Computed values

CaAl2Si2-type Mg₂BaAs₂ (P3̄m1, #164) by PBEsol → ρ 4.202 g/cc, avg. NN distance r_NN 2.826 Å, unit-cell parameter a 4.469 Å, lattice parameter c 7.670 Å, mean distance between the barium site and the 6 closest atoms 3.312 Å
Al₃B₄N (P3m1, #156) by r2SCAN → ρ 3.09 g/cc, E_coh 5.38 eV per atom, DOS at the Fermi level 0.111 per eV per atom
PdRbCsI₄ (I4̄m2, #119) by r²SCAN+rVV10 → ρ 4.23 g/cc, formation energy with respect to competing phases 33 meV/atom, E_coh 2.78 eV per atom
Lu₅CsSe₈ (C2/m, #12) by r²SCAN+rVV10 → ρ 6.89 g/cc, formation energy with respect to competing phases 4 meV/atom, E_coh 5.31 eV per atom
Cs₂Se (Cmce, #64) by rev-vdW-DF2 → ρ 4.00 g/cc, formation energy with respect to competing phases 91 meV/atom; vs expt.: Cs2Se (phase not stated): density = 4.39 g/cm³ (pycnometric)
Hg2UO4 (P2/m) by r²SCAN+rVV10 → ρ 9.54 g/cc, formation energy with respect to competing phases 11 meV/atom, E_coh 4.67 eV per atom
LiAlH4 (I-4) by r2SCAN → ρ 0.68 g/cc, formation energy with respect to competing phases 49 meV/atom, E_coh 2.60 eV per atom; vs expt.: LiAlH4 (P21/c): cohesive energy = 1472.7 kJ/mol (298 K); LiAlH4 (monoclinic, P21/c): density = 0.917 g/cm³
Pb₂BO₃I (P321, #150) by r2SCAN → ρ 6.24 g/cc, formation energy with respect to competing phases -33 meV/atom, E_coh 4.80 eV per atom